Computed values

compound; symmetry; theory; result
Cl15K6Rb4Tl5; Immm; r2SCAN+rVV10; unit cell volume (60 atoms) 1933 Å³
Pt3Yb; Pm-3m; DFT-PBEsol; "unit cell volume 65.88 Å³; number of formula units Z 1"
GaInN7Sc5; Cm; DFT-PBEsol; "unit cell volume 312.7 Å³; number of atoms in the cell 28"
BCrTi; P-62m; DFT (r2SCAN); "unit cell volume 100.2 Å³; number of formula units Z 3"